First-principles data

Compound, Space group, System, Theory, Remark, Result
Al3AsInN3, No. 156, -, GGA-PBEsol, -, E_f -0.57 eV/atom
BrS2Tl5, No. 140, -, r2SCAN+rVV10, -, main component Vzz of the EFG tensor at S 1.80 ×10²¹ V/m²; S quadrupolar asymmetry parameter ηQ 0.16; unsigned quadrupole coupling constant (QCC) of S 3.03 MHz; highest-frequency S NQR line 1.52 MHz; main component Vzz of the EFG tensor at Br 4.65 ×10²¹ V/m²; Br quadrupolar asymmetry parameter ηQ 0.00
CaCrLaO6Ti, No. 7, -, HSE, -, max abs(m) in Cr atomic spheres 2.41 Bohr magnetons
CuO8S2Sr, No. 2, -, r²SCAN, -, elastic stiffness constant C45 2.5 GPa; elastic stiffness constant C46 -0.9 GPa; elastic stiffness constant C56 -9.5 GPa
B3O9Rb3Y2, No. 33, -, r²SCAN, -, distance to the convex hull 0.0 meV/atom; cohesive energy 6.09 eV/atom; density 3.98 g/cc
AgF8KY2, No. 47, -, r²SCAN, -, distance to the convex hull 44 meV/atom; cohesive energy 5.25 eV/atom; density 4.50 g/cc
ordered InAs0.75P0.25, No. 215, conduction electrons, r2SCAN + SOC, "The undoped crystal's own electrons and holes change the coefficient by 10 μV/K or more up to 10¹⁸ per cm³ at 900 K, and the second set's often at heavier doping and lower temperature too. Those values hang on the gap, and on giving electrons and holes the same relaxation time. r2SCAN usually makes a gap too narrow. HSE06 gives these bands a gap of 0.57 eV", peak τ-scaled power factor σS²/τ at 900 K under the constraint abs(S) ≥ 100 μV K⁻¹ 3.4 ×10¹⁰ W/(m K² s)
C4Cr3Tc2, No. 194, -, r²SCAN, -, volume per atom 9.2 Å3/atom
Pd2BiAs, R-3m, -, r²SCAN, -, main component Vzz of the EFG tensor at Bi 31.1 ×10²¹ V/m²; Bi quadrupolar asymmetry parameter ηQ 0.00; unsigned quadrupole coupling constant (QCC) of Bi 318 MHz; highest-frequency Bi NQR line 53.0 MHz; main component Vzz of the EFG tensor at As 10.4 ×10²¹ V/m²; As quadrupolar asymmetry parameter ηQ 0.00
Ge4Sc2Y, No. 71, in the unit cell of YSc2Si4, OFR2, -, D(E) averaged from about 0.2 eV below to about 0.2 eV above EF 0.305 states/eV per atom
half-Heusler AuScSn, No. 216, -, r²SCAN, -, largest squared electromechanical coupling factor for thickness-shear vibration 0.5 %; maximum effective transverse piezoelectric stress constant of a clamped thin film 0.23 C/m2; largest piezoelectric energy harvesting (PEH) figure of merit 0.3 GPa
α-Al2O3, R-3c, Ga on Al's site next to interstitial Cu, r²SCAN, -, metastable trap level Et − Ev (+/0) 5.65 eV